ZnMnGa4Se8 (No. 5) was studied in r²SCAN+rVV10 and PBEsol+U, where its elastic tensor component C44 equals 36.2 GPa, its elastic tensor component C55 equals 16.5 GPa, its elastic tensor component C66 equals 36.4 GPa, its elastic tensor component C15 equals 1.2 GPa, its elastic tensor component C25 equals 0.1 GPa and its elastic tensor component C35 equals -1.2 GPa.
Within r²SCAN with spin–orbit coupling, holes in Zn2NBr (Pna21) is found to have a Seebeck coefficient S at T = 600 K and doping concentration 1e+18 cm⁻³ of 756 μV K⁻¹, a Seebeck coefficient S at T = 600 K and doping concentration 1e+19 cm⁻³ of 557 μV K⁻¹, a Seebeck coefficient S at T = 600 K and doping concentration 1e+20 cm⁻³ of 360 μV K⁻¹ and a Seebeck coefficient S at T = 600 K and doping concentration 1e+21 cm⁻³ of 174 μV K⁻¹.